Computed values

We ran r²SCAN+rVV10 on amorphous Hf82Sc18 oxide (remark: a learned potential made the glass) and found that its high-frequency dielectric constant is 4.29 and its ε_s is 20.4.
We ran r²SCAN+rVV10 on glassy As₄₁Ge₂₄Te₂₇Se₈ (remark: a learned potential made the glass) and found that its high-frequency dielectric constant is 15.3 and its ε_s is 22.7.